Calculated properties

At the r²SCAN with HSE06 band edges level, a tellurium-on-antimony substitution (TeSb) in Sr3SbBO3 (#194) shows a zero phonon line (hole capture at charge 0) of 2.65 eV, a relaxation energy (hole capture at charge 0) of 0.39 eV, a mean phonon energy (hole capture at charge 0) of 44 meV, a lower bound on the Huang Rhys factor (hole capture at charge 0) of 8.9, a classical barrier to nonradiative capture (hole capture at charge 0) of 3.23 eV and an emission peak if radiative (hole capture at charge 0) of 2.26 eV. At the r²SCAN+rVV10 level, CaMnBr6 (C2) shows a calculated band gap of 0.68 eV. According to r²SCAN+rVV10, a manganese-on-silicon substitution (MnSi) (site 1 of 2) in β-B3Si (substituted fraction x = 1/16) has a net spin moment of the cell of 3 μB and a largest spin moment on one atom of 3.243 μB. At the SevenNet-l3i5 (machine-learned potential) level, TiWCu (#107) (remark: doubtful: it relaxed to a cell whose proportions differ from the given one's by over 8%) shows a shear modulus (Hill average) of 42.89 GPa, a Young's modulus (Hill average) of 115.1 GPa, an elastic constant C11 of 144.4 GPa, an elastic constant C12 of 108.9 GPa, an elastic constant C13 of 109.7 GPa and an elastic constant C33 of 150.3 GPa. At the PET-OMat-S (machine-learned potential) level, ordered Zr2.5Ti0.5Sn (#139) (under +4.5% shear between [001] and [110]) shows a lowest optical phonon at the zone centre (negative if imaginary) of 52.92 cm⁻¹. According to rVV10, Hf2SnS3Se3 (#156) (under biaxial strain of -1.5% in the (0001) plane) has a lowest optical phonon at the zone centre (negative if imaginary) of 18.75 cm⁻¹. According to r²SCAN, Sr3Ir2Ge4 (#12) has a unscreened plasma energy of free electrons of 2.78 eV, a least unscreened plasma energy over polarisations of 2.30 eV, a lowest plasmon of 13.36 eV, a sunlight absorbed by an opaque piece of 53 %, a daylight through a 10 nm film of 34 % and a width of hyperbolic range of 0.00 eV. According to r²SCAN, Li2B6O9F2 (#9) has an electron Frohlich coupling of 2.59, an electron polaron binding of 228 meV, an electron polaron mass of 1.1 m_e, a hole Frohlich coupling of 9.78 and a mean longitudinal polar phonon of 84 meV. At the r²SCAN level, YMg2Zn9 (#166) shows a mean Bader charge (Y) of 1.60 e, a mean Bader charge (Mg) of 1.56 e and a mean Bader charge (Zn) of -0.52 e. At the r²SCAN level, YAgF4 (P4/mmm) shows a field gradient Vzz (Ag) of -3.67 ×10²¹ V/m², a field gradient's asymmetry (Ag) of 0.00, a field gradient Vzz (Y) of 2.92 ×10²¹ V/m², a field gradient's asymmetry (Y) of 0.00, a field gradient Vzz (F) of -1.99 ×10²¹ V/m² and a field gradient's asymmetry (F) of 0.51. According to PBEsol+DMFT, TiNiCo6 (#123) (P4/mmm ordering, 33% unlike pairs) has a largest lasting moment of a d shell in the paramagnet of 0.624 μB, a largest instantaneous moment of a d shell of 1.610 μB and a mass enhancement of the quasiparticles of 1.931. At the r²SCAN level, Na3Mg2F7 (I4/mmm) shows a mean electron mass of 0.58 m_e. According to r²SCAN+rVV10, a bcc W(111)/trigonal ZrSe2(0001) stack has a shortest distance across of 2.39 Å and an interface dipole of -0.96 eV. According to r²SCAN, BiGaWO6 (#163) has a volume of 12.7 Å³/atom. According to r²SCAN, a copper-on-nickel substitution (CuNi) (site 3 of 4) in MnFe2Ni3 (#123) (8.33% Cu doping) has a density of states within about 0.4 eV of the Fermi level of 0.600 states/eV per atom, a spin polarisation near the Fermi level of -31.48 %, a net spin moment of the cell of 43.14 μB and a largest spin moment on one atom of 3.433 μB. According to r²SCAN, the neutral platinum self-interstitial (Pt(i)) in BaPt4Pd8 (#12) (simulation box of 26 atoms) has a largest shift of a host atom of 1.316 Å. According to r²SCAN+rVV10, Cu(001) in contact with WC-terminated W2C(110) has a work of separation of 3.32 J/m², a work of adhesion (at most twice the metal's surface energy) of 3.32 J/m², a contact angle of 49.9 degrees and a spacing of 1.45 Å. At the r²SCAN level, LaPd3Si2 (#12) shows an electrons per atom (filled shells, La 5d) of 2.2, a band centre from the Fermi level (filled shells, La 5d) of -2.73 eV, an electrons per atom (filled shells, La 4f) of 0.2, a band centre from the Fermi level (filled shells, La 4f) of -2.17 eV, an electrons per atom (filled shells, Pd 4d) of 9.2 and a band centre from the Fermi level (filled shells, Pd 4d) of -3.64 eV. According to r²SCAN, LiZr3Pt2N (#227) has an energy of formation of -1.21 eV/atom. At the r²SCAN level, ZnGa2SeS3 (#1) (300 K) shows a cubic forces at classical thermal displacements percent of harmonic of 18, a four phonon percent of heat carrying phonons scattering of 7 and a tunnelling percent of conductivity of 1. At the r²SCAN+U and HSE06 level, YScCr2O6 (#146) shows a highest polar longitudinal frequency of 737 cm-1. According to HSE06, Mg13Co3O16 (#221) has a calculated least direct gap of 4.35 eV, a density of 4.16 g/cm³ and an energy above competing phases of 5 meV/atom. At the r²SCAN level, ZrTaRu2 (#123) shows a nearest neighbours (Ta–Ru) of 2.72 Å and a nearest neighbours (Zr–Ru) of 2.84 Å. At the r²SCAN level, Ca3Ni2Pd7 (R-3m) shows a net moment of 0.00 μB/atom.